DFT results

r²SCAN run on tetragonal palladium sulfide (PdS) [P42/mmc, No. 131] finished: unit cell volume = 75.35 Å³, number of atoms in the cell = 4, volume per atom = 18.84 Å³